Computed values

formula & symmetry & case & functional & result \\
\hline
Mn8CuAl3B8 & P2/m, #10 & double counting: fixed, bands: r2scan, kelvin: 600 & r2SCAN+DMFT at 600 K with a fixed double counting & proportion of states on the magnetic ions at the poorer edge of the DMFT band gap, defined as 0 if the gap is absent or set by a broad band 0.00 % \\
BaCuTiTe3 & Cmcm, #63 & double counting: fixed, bands: r2scan, kelvin: 600 & r2SCAN+DMFT at 600 K with a fixed double counting & proportion of states on the magnetic ions at the poorer edge of the DMFT band gap, defined as 0 if the gap is absent or set by a broad band 0.00 % \\
NiAuS2 & R-3m, #166 & double counting: fixed, bands: pbesol, kelvin: 600 & PBEsol+DMFT at 600 K with a fixed double counting & proportion of states on the magnetic ions at the poorer edge of the DMFT band gap, defined as 0 if the gap is absent or set by a broad band 0.00 % \\
ScTi2Nb5S12 & P321, #150 & double counting: fixed, bands: pbesol, kelvin: 600 & PBEsol+DMFT at 600 K with a fixed double counting & proportion of states on the magnetic ions at the poorer edge of the DMFT band gap, defined as 0 if the gap is absent or set by a broad band 0.00 % \\
MgCrAs & Amm2 & - & r2SCAN+DMFT at 600 K with a fixed double counting & proportion of states on the magnetic ions at the poorer edge of the DMFT band gap, defined as 0 if the gap is absent or set by a broad band 0.00 % \\
ScNb2O6 & P21/c, #14 & - & r2SCAN+DMFT at 600 K & proportion of states on the magnetic ions at the poorer edge of the DMFT band gap, defined as 0 if the gap is absent or set by a broad band 0.00 % \\
MnFe4Ge3 & Pm, #6 & double counting: fixed, bands: pbesol, kelvin: 600 & PBEsol+DMFT at 600 K with a fixed double counting & proportion of states on the magnetic ions at the poorer edge of the DMFT band gap, defined as 0 if the gap is absent or set by a broad band 0.00 %; mean long-time local moment on manganese in dynamical mean-field theory 3.10 μ_B \\
TaMoCo4ZnGa & P4/mmm, #123 & double counting: fixed, bands: pbesol, kelvin: 600 & PBEsol+DMFT at 600 K with a fixed double counting & proportion of states on the magnetic ions at the poorer edge of the DMFT band gap, defined as 0 if the gap is absent or set by a broad band 0.00 % \\